DFT results

formula	space group	method	result
monoclinic CsHBrF	Pm	r²SCAN+rVV10	average partial charge on cesium by Bader partitioning 0.88 e; average partial charge on hydrogen by Bader partitioning 0.67 e; average partial charge on bromine by Bader partitioning -0.75 e; average partial charge on fluorine by Bader partitioning -0.80 e
orthorhombic Rh2SiSb	Pmn21	r2SCAN	average partial charge on rhodium by Bader partitioning -0.60 e; average partial charge on silicon by Bader partitioning 0.66 e; average partial charge on antimony by Bader partitioning 0.54 e
Fr3AlGe2O7	C2/c	r2SCAN	average partial charge on francium by Bader partitioning 0.88 e; average partial charge on aluminum by Bader partitioning 2.56 e; average partial charge on germanium by Bader partitioning 2.43 e; average partial charge on oxygen by Bader partitioning -1.44 e
trigonal Ti3Fe8Pt	P3m1	r2SCAN	average partial charge on titanium by Bader partitioning 1.36 e; average partial charge on iron by Bader partitioning -0.35 e; average partial charge on platinum by Bader partitioning -1.27 e
Ta2WO6	P42/mnm	r²SCAN+U	average partial charge on tantalum by Bader partitioning 2.90 e; average partial charge on tungsten by Bader partitioning 1.85 e; average partial charge on oxygen by Bader partitioning -1.28 e
RbHg2F	Cmcm	r²SCAN+rVV10	average partial charge on rubidium by Bader partitioning 0.86 e; average partial charge on mercury by Bader partitioning 0.01 e; average partial charge on fluorine by Bader partitioning -0.88 e
ZrCoRhZn	F-43m	r2SCAN	average partial charge on zirconium by Bader partitioning 1.58 e; average partial charge on cobalt by Bader partitioning -0.46 e; average partial charge on rhodium by Bader partitioning -1.21 e; average partial charge on zinc by Bader partitioning 0.09 e
orthorhombic SbTe	Imm2	r²SCAN+rVV10	average partial charge on antimony by Bader partitioning 0.35 e; average partial charge on tellurium by Bader partitioning -0.35 e
monoclinic Mg2ZnAl	Cm	r2SCAN	average partial charge on magnesium by Bader partitioning 1.46 e; average partial charge on zinc by Bader partitioning -1.55 e; average partial charge on aluminum by Bader partitioning -1.38 e
LaCm2N3	C2/m	r2SCAN	average partial charge on lanthanum by Bader partitioning 1.77 e; ⟨q_Bader⟩(Cm) 1.77 e; average partial charge on nitrogen by Bader partitioning -1.77 e
monoclinic C8H14O12Sr2	P21/c	r²SCAN+rVV10	average partial charge on strontium by Bader partitioning 1.70 e; average partial charge on hydrogen by Bader partitioning 0.38 e; average partial charge on carbon by Bader partitioning 0.85 e; average partial charge on oxygen by Bader partitioning -1.30 e
TiNbRu	Cmcm	r2SCAN	average partial charge on titanium by Bader partitioning 1.34 e; average partial charge on niobium by Bader partitioning 0.25 e; average partial charge on ruthenium by Bader partitioning -1.59 e
monoclinic RbY5Po8	C2/m	r²SCAN+rVV10	average partial charge on rubidium by Bader partitioning 0.84 e; average partial charge on yttrium by Bader partitioning 1.78 e; average partial charge on polonium by Bader partitioning -1.22 e
rhombohedral Sr8CaP6	R-3	r²SCAN+rVV10	average partial charge on strontium by Bader partitioning 1.38 e; average partial charge on calcium by Bader partitioning 1.43 e; average partial charge on phosphorus by Bader partitioning -2.07 e
monoclinic Sr2Ca2Ga3	C2/m	r2SCAN	average partial charge on strontium by Bader partitioning 1.19 e; average partial charge on calcium by Bader partitioning 1.27 e; average partial charge on gallium by Bader partitioning -1.64 e
hexagonal SrPdGa	P-6m2	r2SCAN	average partial charge on strontium by Bader partitioning 1.39 e; average partial charge on palladium by Bader partitioning -1.16 e; average partial charge on gallium by Bader partitioning -0.22 e
triclinic C16H26B2N2O8	P1	r²SCAN+rVV10	average partial charge on carbon by Bader partitioning 0.18 e; average partial charge on hydrogen by Bader partitioning 0.22 e; average partial charge on boron by Bader partitioning 2.30 e; average partial charge on oxygen by Bader partitioning -1.37 e; average partial charge on nitrogen by Bader partitioning -1.09 e
monoclinic ZnMnF5	P21/c	r²SCAN+U	average partial charge on zinc by Bader partitioning 1.56 e; average partial charge on manganese by Bader partitioning 2.06 e; average partial charge on fluorine by Bader partitioning -0.73 e
orthorhombic CuZn	Pnma	r2SCAN	average partial charge on copper by Bader partitioning -0.15 e; average partial charge on zinc by Bader partitioning 0.15 e
monoclinic LaPt3Ge2	C2/m	r2SCAN	average partial charge on lanthanum by Bader partitioning 1.67 e; average partial charge on platinum by Bader partitioning -0.78 e; average partial charge on germanium by Bader partitioning 0.33 e
tetragonal Ba2CaAg3Sn4	P-4m2	r2SCAN	average partial charge on barium by Bader partitioning 1.27 e; average partial charge on calcium by Bader partitioning 1.35 e; average partial charge on silver by Bader partitioning -0.56 e; average partial charge on tin by Bader partitioning -0.55 e
hexagonal Ca3Ag5	P-62m	r2SCAN	average partial charge on calcium by Bader partitioning 1.38 e; average partial charge on silver by Bader partitioning -0.83 e
Ce4Ni6Al23	C2/m	r2SCAN	average partial charge on cerium by Bader partitioning 1.12 e; average partial charge on nickel by Bader partitioning -3.59 e; average partial charge on aluminum by Bader partitioning 0.74 e
orthorhombic TbZn3	Pnma	r2SCAN	average partial charge on terbium by Bader partitioning 1.48 e; average partial charge on zinc by Bader partitioning -0.49 e
orthorhombic Mg3IrPd2	Cmmm	r2SCAN	average partial charge on magnesium by Bader partitioning 1.60 e; average partial charge on iridium by Bader partitioning -2.04 e; average partial charge on palladium by Bader partitioning -1.37 e
rhombohedral LiSr3OsO6	R-3c	r2SCAN	average partial charge on lithium by Bader partitioning 0.91 e; average partial charge on strontium by Bader partitioning 1.59 e; average partial charge on osmium by Bader partitioning 2.23 e; average partial charge on oxygen by Bader partitioning -1.32 e
monoclinic SrCuInS3	P21/m	r2SCAN	average partial charge on strontium by Bader partitioning 1.54 e; average partial charge on copper by Bader partitioning 0.39 e; average partial charge on indium by Bader partitioning 1.45 e; average partial charge on sulfur by Bader partitioning -1.13 e
CaLa2Rh4Sn3	P-4m2	r2SCAN	average partial charge on calcium by Bader partitioning 1.24 e; average partial charge on lanthanum by Bader partitioning 1.57 e; average partial charge on rhodium by Bader partitioning -1.08 e; average partial charge on tin by Bader partitioning -0.02 e
ScHfGa2	Amm2	r2SCAN	average partial charge on scandium by Bader partitioning 1.51 e; average partial charge on hafnium by Bader partitioning 1.32 e; average partial charge on gallium by Bader partitioning -1.42 e
hexagonal Al5Si	P-62m	r2SCAN	average partial charge on aluminum by Bader partitioning 0.30 e; average partial charge on silicon by Bader partitioning -1.51 e
orthorhombic Pd8Zn2S	Immm	r2SCAN	average partial charge on palladium by Bader partitioning -0.10 e; average partial charge on zinc by Bader partitioning 0.55 e; average partial charge on sulfur by Bader partitioning -0.33 e
orthorhombic CuPt2Te4	Cmmm	r²SCAN+rVV10	average partial charge on copper by Bader partitioning 0.19 e; average partial charge on platinum by Bader partitioning -0.39 e; average partial charge on tellurium by Bader partitioning 0.15 e